DFT results

Within DFT-r2SCAN, tetragonal GePd$_5$Ti in P4/mmm is found to have a real part ε$_1$ of the complex permittivity for 633 nm light of 4.4 and an absorptive part ε$_2$ of the complex permittivity for 633 nm light of 43. Within DFT-HSE06, Ba3SrCa2Te6 in C2/m is found to have a calculated direct band gap of 2.39 eV, a calculated band gap including spin-orbit coupling of 1.93 eV and a calculated lowest direct bandgap including spin-orbit interaction of 2.12 eV. Within DFT-r2SCAN, triclinic Co$_{13}$Fe$_2$ in P-1 is found to have a modulus of rigidity (G) of 80.8 GPa, a Young's modulus of elasticity of 214 GPa, a Poisson's ratio σ of 0.33, a D$_{calc}$ of 8.87 g/cc, a bulk modulus −V(∂P/∂V) of 205 GPa and a universal elastic anisotropy (A$_U$) of 2.8. Within SevenNet-l3i5 (machine-learned potential), cubic AlNi in P2$_1$3 is found to have a lowest optical phonon frequency at Γ (imaginary shown as negative) of 149.8 cm-1.